alpha-quartz SiO2 [P3221], S on O's site next to S on O's site / HSE06 hybrid DFT / binding energy of the complex for Fermi level in the middle of the gap (energy released on pairing): 0.05 eV / binding energy of the complex for Fermi level at the conduction band minimum (energy released on pairing): 0.05 eV / binding energy of the complex for neutral pair from neutral constituents (energy released on pairing): 0.05 eV
PtZn5 [P-62m] / r2SCAN meta-GGA / volume per atom: 14 Å³ per atom
Mo(110) on an O-terminated delafossite-type PdCoO2(0001) substrate / r²SCAN+rVV10 (remark: this method failed its lab check) / work of separation: 4.33 J m⁻² / W_adh (upper limit 2 × metal surface energy): 4.33 J m⁻² / contact angle θ: 74 °
Fe3Pd [Fm-3m, no. 225] / r2SCAN meta-GGA (remark: metallic, and in good metals electrons carry most of the heat) / B/G: 2.65 / longitudinal acoustic velocity: 5.52 km s⁻¹ / shear wave velocity: 2.77 km s⁻¹ / vm: 3.10 km s⁻¹ / Debye temperature (ΘD): 394 K / minimum lattice contribution to the thermal conductivity: 1.1 W/(m·K)
GaSnBr3 [R3c, no. 161] / r²SCAN+rVV10 / formation energy relative to the convex hull: 101 meV/atom / crystal binding energy relative to isolated atoms: 2.84 eV atom⁻¹ / volumetric mass density: 4.30 g/cm^3 / formation energy with SOC: -0.644 eV atom⁻¹
ScHTe [P6_3/mmc, no. 194] / r2SCAN meta-GGA / magnetization M: 0.0 μB/atom
Ga20Ge14S50Si16 glass / r²SCAN+rVV10 (remark: a learned potential made the glass) / harmonic specific heat at 100 K: 0.278 J/g·K / harmonic specific heat at 150 K: 0.369 J/g·K / harmonic specific heat at 200 K: 0.427 J/g·K / harmonic specific heat at 250 K: 0.464 J/g·K / harmonic specific heat at 300 K: 0.488 J/g·K / harmonic specific heat at 400 K: 0.516 J/g·K
Rb2BrF7 [C2/c, no. 15] / r2SCAN meta-GGA / formation energy from the elements: -1.8 eV atom⁻¹
V2Ru3 [I4/mmm] / PET-OMat-S (machine-learned potential) (remark: without LO-TO splitting) / maximum zone-center phonon frequency (no LO-TO splitting): 304 cm⁻¹
VW7 [R-3m] / r2SCAN meta-GGA / N(EF): 0.38 per eV per atom
Ca2TaIr3 [P6_3/mmc, no. 194] / r2SCAN meta-GGA / R(450 nm): 46 % / R(550 nm): 55 % / R(633 nm): 56 % / R(650 nm): 55 %
Fe3C(010)/YCrO3(110) / r²SCAN+rVV10 (remark: this method failed a lab check: work of separation) / work of separation: 1.87 J m⁻²
GeSiSe3 [C2/m, no. 12] / r²SCAN and r²SCAN+rVV10 / ε(0): 10
LaZnSbO [P4/nmm, no. 129], Li(Zn) defect, in the growth that favours it most / r²SCAN with HSE06 band edges (remark: Its formation energy is below zero at every Fermi level, so either the crystal takes up this defect in bulk, or a competing phase that would limit it isn't listed) / E_f(q = 0, EF = E_VBM): -0.14 eV / E_f(q = -1, EF = E_VBM): -0.13 eV
C5H3I2N [Fmm2, no. 42], at 1 GPa / r²SCAN+D4 / electron band mass: 0.81 m₀
Tl2Sc2US6 [C2/m, no. 12] / r²SCAN+rVV10 / Tl 6s orbital occupancy per atom: 1.9 / Tl 6s-band center vs. VBM (occupied states): -4.81 eV / Tl 6p orbital occupancy per atom: 0.9 / Sc 3d orbital occupancy per atom: 1.6 / U 6d orbital occupancy per atom: 2.4 / U 5f orbital occupancy per atom: 2.9
NaBC4O8 [Cmcm, no. 63], (101)-oriented surface, top layer half a plane of O, then half a plane of O, half a plane of C, half a plane of NaB, half a plane of C, half a plane of O, half a plane of O and 2 O, from the bulk band edges / r2SCAN meta-GGA / surface ionization potential (IP): 8.1 eV
Fe2Ir3 [R-3m, no. 166] / r2SCAN meta-GGA / shear modulus of elasticity: 142 GPa / Young modulus: 362 GPa
Cu5GaO3S [P2_1/c, no. 14] / r²SCAN+rVV10 / volumetric mass density: 5.95 g/cm^3 / ΔE vs. competing phases: 120 meV/atom / crystal binding energy relative to isolated atoms: 4.28 eV atom⁻¹
YCuAl2 [R-3m, no. 166] / r2SCAN meta-GGA / plasma frequency: 3.57 eV / r.m.s. Fermi speed: 3.96 ×10⁵ m/s / interconnect figure of merit ρλ: 17.0 ×10⁻¹⁶ Ω m² / lowest plasma frequency ωp: 2.69 eV / ħω_p (max): 3.94 eV / resistivity × MFP along the best axis: 14.6 ×10⁻¹⁶ Ω m²
LaMgAgAs2 [P3m1] / r2SCAN meta-GGA / volumetric mass density: 5.86 g/cm^3 / crystal binding energy relative to isolated atoms: 3.88 eV atom⁻¹
CaSn(PO4)2 [C2/m, no. 12], mobile holes (h⁺) / r²SCAN+SOC / S (300 K, doping 1e+18 cm⁻³): 684 μV K⁻¹ / S (300 K, doping 1e+19 cm⁻³): 486 μV K⁻¹ / S (300 K, doping 1e+20 cm⁻³): 290 μV K⁻¹ / S (300 K, doping 1e+21 cm⁻³): 108 μV K⁻¹
SrRh6Ge4 [P-6m2, no. 187] / r2SCAN meta-GGA / average net Bader charge per Sr atom: 1.36 e / average net Bader charge per Rh atom: -0.41 e / average net Bader charge per Ge atom: 0.28 e
Mn2GaB6 [R-3m, no. 166] / r2SCAN meta-GGA / min. optical phonon freq. at Γ (imag. as negative): 118.2 cm⁻¹
Ac2NiRhO6 [P2_1/c, no. 14] / r²SCAN+U / nearest-neighbour bond length d(Rh–O): 1.98 Å / nearest-neighbour bond length d(Ni–O): 2.03 Å / nearest-neighbour bond length d(Ac–O): 2.54 Å
La3Rh2Al4 [C2/m, no. 12] / r2SCAN meta-GGA / unscreened free-carrier plasma energy ħω_p: 2.53 eV / lowest unscreened intraband plasma energy over electric-field directions: 2.21 eV / lowest plasmon energy: 12.95 eV / plasmonic quality factor −ε1/ε2 at 633 nm: 0.24 / total solar absorptance of an opaque surface: 42 % / T_vis of a 10 nm film: 28 %
In0.55Zn0.45O1.275 glass / r²SCAN+rVV10 (remark: a learned potential made the glass) / electronic dielectric constant εel: 4.53 / static dielectric constant (electronic + ionic): 15.0
Sr(OH)2 [Pnma, no. 62] / r2SCAN meta-GGA / average Sr vibrational frequency ωav: 137 cm⁻¹ / average O vibrational frequency ωav: 328 cm⁻¹ / average H vibrational frequency ωav: 1609 cm⁻¹
TaW [Cmme, no. 67] / r2SCAN meta-GGA / bulk modulus B: 253 GPa
Tl2TcBr4Cl2 [C2/m, no. 12] / r²SCAN+rVV10 / E(VB) − E(VB−1) in the spin channel of the valence-band maximum: 0.00 eV
Y2ScCu [Pnma, no. 62] / r2SCAN meta-GGA / zz component of the Cu electric-field-gradient tensor in its principal axis system: 3.32 ×10²¹ V/m² / ηQ(Cu): 0.39 / Cu quadrupolar coupling magnitude: 17.6 MHz / position of the highest-frequency peak in the copper NQR spectrum: 9.04 MHz
KAgPaTe3 [Cmcm, no. 63] / r²SCAN+rVV10 / highest spin moment in any atom-centred sphere: 1.08 μB